Computed values

Fe3Ni (Immm), at 4 gigapascals by DFT (PBEsol) → magnetization M 2.03 μB/atom
SrVO3 (P21/m) by r2SCAN+U → valence-band effective DOS at 300 K 1e+20 cm^-3, energy separation to the next valence band of the same spin 0.39 eV, ΔE to VB top of opposite spin 2.31 eV
Ca2MgRu2 (Immm) by DFT (r2SCAN) → ρλ figure of merit along the worst transport axis 56.6 ×10⁻¹⁶ Ω m²
Sr2Au7Ge (P-4m2) by DFT (r2SCAN) → Im ε_inter at ħω = 3 eV 6.9, Im ε_inter at ħω = 5 eV 5.6
YPdSb (P63mc) by hybrid DFT (HSE06) → computed bandgap energy 0.00 eV
Ag2SnTe2S (Cmc21) by r2SCAN+rVV10 → single-crystal elastic constant C11 57.8 GPa, single-crystal elastic constant C12 40.9 GPa, single-crystal elastic constant C13 35.4 GPa, single-crystal elastic constant C22 63.4 GPa, single-crystal elastic constant C23 33.3 GPa, single-crystal elastic constant C33 77.5 GPa
Tl2CuSnBr5 (Cmc21) by r2SCAN+rVV10 → computed minimum direct band gap 1.48 eV, bandgap calculated with spin–orbit coupling (SOC) 1.38 eV
BaAg2SiS4 (I222) by DFT (r2SCAN) → shear modulus G 18.5 GPa, modulus of elasticity in tension 48.7 GPa, ν 0.32, density 4.56 g/cc, bulk modulus −V(∂P/∂V) 40.9 GPa, universal elastic anisotropy index 0.96